- SiC (carborundum) in P6_3, no. 173, start: r²SCAN, carriers: holes: G0W0@r2SCAN, with spin-orbit coupling where it matters, at 300 K DOS mass of holes mdh from G0W0 quasiparticle bands 1.56 m₀